[DFT (PBEsol)] Hg4CdSeTe4 [R3m]: softest optical mode frequency at q = 0 (negative if unstable) = 16.13 cm-1